{"compound": "hexagonal NiSe", "method": "r²SCAN", "unit cell volume [Å³]": 60.77, "number of formula units Z": 2, "volume per atom [Å³]": 15.19}
{"compound": "LiPo4Te3", "space_group": "Immm", "method": "r2SCAN+rVV10", "volume of the unit cell (16 atoms) [Å³]": 533.1}
{"compound": "Al2Y3Zn", "space_group": "P4/mmm", "method": "SG4", "volume of the conventional unit cell [Å³]": 134.9, "number of formula units Z": 1}
{"compound": "O6Pb3Ti", "space_group": "I4mm", "method": "rev-vdW-DF2", "volume of the unit cell [Å³]": 305.0, "number of atoms in the cell": 20}
{"compound": "K2O6RuZr", "space_group": "Fm-3m", "method": "TM", "volume of the conventional unit cell [Å³]": 516.1, "number of formula units Z": 4}
{"compound": "MgO", "space_group": "Fm-3m", "method": "revPBE+D3", "cell volume V [Å³]": 73.92, "number of formula units Z": 4}
{"compound": "Au7Co", "space_group": "Fm-3m", "method": "r²SCAN", "remark": "not the ground state", "volume of the conventional unit cell (Z = 4) [Å³]": 544.5}
{"compound": "chalcopyrite AgSe2Tl", "method": "PET-OMAD-S (machine-learned potential)", "unit cell volume [Å³]": 454.1, "number of formula units Z": 4}
{"compound": "Te5Zr", "space_group": "Cmcm", "method": "LDA", "unit cell volume (24 atoms) [Å³]": 774.8}
{"compound": "elpasolite CrF6KRb2", "method": "PBEsol+U", "unit cell volume [Å³]": 686.2, "number of atoms in the cell": 40, "volume per atom [Å³]": 17.16}
{"compound": "WC-type NV", "space_group": "P-6m2", "method": "LDA", "unit cell volume (Z = 1) [Å³]": 16.36, "volume per atom [Å³]": 8.180}
{"compound": "Sn2W", "space_group": "Fddd", "method": "HSE", "conventional cell volume (48 atoms) [Å³]": 990.8}
{"compound": "chalcopyrite AlCuTe2", "method": "vdW-DF-C09", "volume of the unit cell (Z = 4) [Å³]": 444.7, "volume per atom [Å³]": 27.79}
{"compound": "BrH3Sr2", "space_group": "P-3m1", "method": "PET-OMat-S (machine-learned potential)", "unit cell volume [Å³]": 110.4, "number of formula units Z": 1}
{"compound": "rock-salt AgCl", "space_group": "Fm-3m", "method": "r2SCAN+rVV10", "conventional cell volume (8 atoms) [Å³]": 166.3}
{"compound": "AuCuIn4", "space_group": "P4/mmm", "method": "r²SCAN", "unit cell volume (Z = 1) [Å³]": 133.6, "volume per atom [Å³]": 22.27}
{"compound": "AgCo", "space_group": "P-6m2", "method": "GGA-PBE", "unit-cell volume (Z = 1) [Å³]": 29.20, "volume per atom [Å³]": 14.60}
{"compound": "CoAgCu2Al6", "space_group": "P3m1", "method": "PET-OMat-S (machine-learned potential)", "unit cell volume [Å³]": 152.1, "number of atoms in the cell": 10}
{"compound": "Co5Pd3", "space_group": "P-6m2", "method": "MACE-MPA-0 (machine-learned potential)", "unit cell volume (8 atoms) [Å³]": 102.3}
{"compound": "Cs6Au2I3Br", "space_group": "C2", "method": "r²SCAN", "cell volume [Å³]": 1292, "number of formula units Z": 2}
{"compound": "Co3NiCu2", "space_group": "Amm2", "method": "GGA-PBEsol", "unit cell volume [Å³]": 128.8, "number of atoms in the cell": 12}
{"compound": "Ag2Al3La", "space_group": "P6/mmm", "method": "r2SCAN+rVV10", "unit cell volume (Z = 1) [Å³]": 117.8}
{"compound": "Ge3IrLa", "space_group": "I4mm", "method": "HSE", "volume of the unit cell [Å³]": 198.0, "number of formula units Z": 2}
{"compound": "Hf5TiZr3", "space_group": "P-62m", "method": "r2SCAN+rVV10", "volume of the unit cell [Å³]": 193.7, "number of atoms in the cell": 9, "volume per atom [Å³]": 21.52}